Calculations on tetragonal Bi2 O4 S1 Zr1 [P4/mmm, no. 123] with HSE06 yield a volume of the unit cell (Z = 1) of 118.3 Å³.
With r2SCAN, we obtain for Mg2GeSeBrCl3 [P-3m1] a volume of the unit cell of 413.8 Å³ and a number of atoms in the cell of 16.
Calculations on trigonal Co1 Ir1 [P-3m1, no. 164] with PBEsol yield a volume of the unit cell of 100.6 Å³ and a number of formula units Z of 4.
Calculations on Fe3CrO6 [Pna21] with r2SCAN+U yield a volume of the unit cell (Z = 4) of 422.0 Å³ and a volume per atom of 10.55 Å³.
With r2SCAN, we obtain for rhombohedral As2 Be1 K4 [R-3m, no. 166] a volume of the unit cell (hexagonal axes, 21 atoms) of 720.7 Å³.
With r2SCAN+rVV10, we obtain for SrAg2PbBr6 [R-3] a volume of the unit cell (hexagonal axes) of 956.4 Å³, a number of atoms in the cell of 30 and a volume per atom of 31.88 Å³.
Calculations on hexagonal In1 Ni1 Y1 [P-62m, no. 189] with r2SCAN yield a volume of the unit cell of 180.1 Å³, a number of atoms in the cell of 9 and a volume per atom of 20.01 Å³.
With rev-vdW-DF2, we obtain for monoclinic F1 Ge1 H3 [P21/c, no. 14] a volume of the unit cell of 259.8 Å³ and a number of formula units Z of 4.
Calculations on Ag3AuTe2 [I4132] with SevenNet-0 (machine-learned potential) yield a volume of the unit cell (Z = 8) of 1175 Å³.
Calculations on Y2Si3 [Imm2] with r2SCAN yield a volume of the unit cell (10 atoms) of 212.0 Å³.
Calculations on tetragonal Mn1 Ni6 V1 [P4/mmm, no. 123] with r2SCAN+rVV10 yield a volume of the unit cell of 87.20 Å³ and a number of formula units Z of 1.
Calculations on tetragonal O2 Sn1 [I4/m, no. 87] with PET-MAD-S 1.6 (machine-learned potential) yield a volume of the unit cell of 363.7 Å³, a number of formula units Z of 8 and a volume per atom of 15.15 Å³.